{"compound": "La3ScO6", "space_group": "R-3", "method": "DFT-HSE06", "ΔEf [eV per atom]": -3.57}
{"compound": "cubic Am1 Ba6 O8", "space_group": "#225", "method": "DFT-r2SCAN", "ΔEf [eV per atom]": -2.84}
{"compound": "tetragonal Ni5 Pb1 Si1", "space_group": "#123", "method": "DFT-PBEsol", "ΔEf [eV per atom]": -0.16}
{"compound": "tetragonal Al5 Mg1 Pt1", "space_group": "#123", "method": "r2SCAN-L", "ΔEf [eV per atom]": -0.34}